Calculated properties

| crystal | symmetry | functional | result |
|---|---|---|---|
| Zn3K6F14 | P3 | r2SCAN meta-GGA | volume of the conventional unit cell 404.6 Å³; number of formula units Z 1 |
| Sn6Cu3NiCo2 | R-3 | HISS | unit cell volume (hexagonal axes, Z = 3) 626.7 Å³ |
| W6CoPt | P4/mmm | DFT (PBEsol) | unit cell volume (Z = 1) 118.8 Å³ |
| SnTiSrBaO6 | F-43m | AM05+U | cell volume (40 atoms) 525.5 Å³ |
| orthorhombic IrV | - | r2SCAN+SOC | volume of the unit cell 108.5 Å³; number of atoms in the cell 8; volume per atom 13.57 Å³ |
| palladium metaarsenate (PdAs2O6) | P-31m | HSE06 hybrid DFT | cell volume V (9 atoms) 94.86 Å³; volume per atom 10.54 Å³ |
| GaIn5Pt3Rb | R-3m | r2SCAN+rVV10 | unit cell volume (hexagonal axes) 1511 Å³; number of formula units Z 6; volume per atom 25.18 Å³ |
| Zr2GeTe | P63/mmc | r2SCAN+rVV10 | volume of the unit cell 180.1 Å³; number of atoms in the cell 8 |
| Al2PdRh | P4/mmm | r2SCAN meta-GGA | unit cell volume (Z = 1) 54.88 Å³ |
| VMnP2 | P-3m1 | DFT (PBEsol) | unit cell volume (4 atoms) 49.66 Å³; volume per atom 12.42 Å³ |
| SnCaTe2 | P4/mmm | SCAN | cell volume (Z = 1) 128.9 Å³ |
| corundum-type vanadium sesquioxide | - | r2SCAN meta-GGA | unit cell volume (hexagonal axes, 30 atoms) 297.6 Å³ |
| ordered Sn0.5Si0.5HfO4 | C2/m | PET-OMat-S (machine-learned potential) | unit cell volume 274.3 Å³; number of atoms in the cell 24; volume per atom 11.43 Å³ |
| InSc3B4 | Pmmm | r2SCAN+SOC | unit cell volume (Z = 1) 103.1 Å³ |
| Ru2AgGe | P-1 | r2SCAN meta-GGA | unit cell volume 709.0 Å³; number of atoms in the cell 48; volume per atom 14.77 Å³ |
| Tl2OsO5 | P21/c | r2SCAN meta-GGA | conventional cell volume 558.4 Å³; number of formula units Z 4; volume per atom 17.45 Å³ |